DFT results

Task: estimate the r2SCAN+SOC result for the HgPb2S2I2(010) surface (space group C2/m) (8.9 Å slab) (remark: doubtful: it includes the strain energy of another functional's geometry).
Answer: surface formation energy 0.18 J m-2

Q: What does r2SCAN give for stannite ZnCu2SiSe4?
A: The copper electric field gradient (Vzz) is -1.57 ×10²¹ V/m², the asymmetry parameter η of the Cu EFG tensor is 0.00, the abs(CQ) for Cu is 8.34 MHz, the highest-frequency Cu NQR line is 4.17 MHz, the zinc electric field gradient (Vzz) is 2.58 ×10²¹ V/m² and the asymmetry parameter η of the Zn EFG tensor is 0.00.

Task: estimate the r2SCAN+U result for Ni6Li5O9 (space group P1).
Answer: shear modulus G 73 GPa and Young modulus 189 GPa

Q: What does r2SCAN give for Pt2Hf (space group Cmcm)?
A: The Hf–Pt nearest-neighbor distance is 2.71 angstrom and the distance between nearest platinum atoms is 2.73 angstrom.